{"formula": "HfCu₂Al", "sg": "P6₃/mmc, hexagonal", "xc": "r2SCAN+D3(BJ)-ATM", "V/N [Å3/atom]": 14.8}
{"formula": "Sr2SnBiN", "sg": "P4/mmm", "xc": "r2SCAN+rVV10", "unsigned quadrupole coupling constant (QCC) of N [MHz]": 3.62, "maximum nitrogen nuclear quadrupole resonance (NQR) frequency [MHz]": 2.72}
{"formula": "AuCN", "sg": "P6mm, hexagonal", "xc": "r2SCAN+rVV10", "G [GPa]": 29.9, "E-modulus [GPa]": 77.7, "Poisson ratio": 0.30, "mass density [g cm⁻³]": 7.62, "bulk modulus under hydrostatic loading [GPa]": 24.7, "universal anisotropy index A^U": 69, "measured": "density 7.12 g/cm³ (298 K)"}
{"formula": "HfSiO4", "sg": "I41/amd", "case": "P on Si's site next to P on Si's site", "xc": "r²SCAN", "remark": "some electrons of P_Si–P_Si(-4) may be the host's own; P_Si–P_Si(-4) may not be converged", "metastable trap level Et − Ev (3-/4-) [eV]": 5.36}